| formula | space group | functional | result |
|---|---|---|---|
| rhombohedral GeSb3 | R-3m, rhombohedral | PET-MAD-S 1.6 (machine-learned potential) | cell volume (hexagonal axes) 712.7 Å³; number of atoms in the cell 24 |
| hexagonal Sn3Ni | P63/m, hexagonal | r2SCAN | unit cell volume (Z = 2) 174.3 Å³; volume per atom 21.79 Å³ |
| Ru4GeSi | P-6m2 | PBEsol | cell volume 80.32 Å³; number of formula units Z 1; volume per atom 13.39 Å³ |
| tetragonal ordered In0.75Al0.25P | I-42m, tetragonal | PET-OMat-S (machine-learned potential) | volume of the conventional unit cell (32 atoms) 794.8 Å³ |